Calculated properties

formula, space group, method, magnetic moment [μB/formula unit]
BePt₆IrTiSi, I4mm, r2SCAN, 0.00
manganese ruthenium phosphide Mn₂RuP₂, P4₂/nmc, PBE, 5.09
potassium hafnium molybdenum oxide K₈HfMo₆O₂₄, P2₁/c, r2SCAN, 0.00
lead tin telluride PbSn₄Te₅, I4/mmm, r2SCAN+rVV10, 0.00
CsSbO₅H₄, I222, HSE06, 0.00
ZnMoO4, P2/c, r2SCAN, 0.00
Ta₂Co₃Au₂ intermetallic, R-3m, r2SCAN, 1.8
scandium zirconium nitride ScZr₃N₄, Cmmm, r2SCAN, 0.00